{"formula": "orthorhombic HfRuPtCu", "sg": "Pmmm, orthorhombic", "xc": "r²SCAN", "average interband ε₂ between 800 and 2500 nm": 25}
{"formula": "orthorhombic SrIrSn2", "sg": "Cmcm, orthorhombic", "xc": "r²SCAN", "unscreened free-carrier plasma energy ħω_p [eV]": 4.11, "minimum unscreened plasma energy over polarizations [eV]": 3.27, "lowest plasmon excitation energy [eV]": 13.28, "percentage of solar radiation absorbed by an opaque slab [%]": 49, "visible transmittance T_vis at a film thickness of 10 nm [%]": 34, "hyperbolic bandwidth [eV]": 0.00}
{"formula": "monoclinic RhZn3Sb3", "sg": "P21/m, monoclinic", "xc": "r²SCAN+rVV10", "mass density [g/cm^3]": 8.00, "E_hull (compound itself excluded from the hull) [meV/atom]": 107, "energy of cohesion [eV/atom]": 2.91, "N(E_F) [per eV per atom]": 0.30}
{"formula": "orthorhombic Cs2Li4BiSb", "sg": "Pmm2, orthorhombic", "xc": "r²SCAN+rVV10", "electron effective mass for density of states calculations [m_e]": 0.24, "N_c at 300 K [cm^-3]": 2.9e+18, "energy difference between the first and second conduction bands [eV]": 0.51, "hole eff. mass [m_e]": 0.43, "effective hole mass for density of states calculations [m_e]": 1.1, "N_v at 300 K [cm^-3]": 2.8e+19}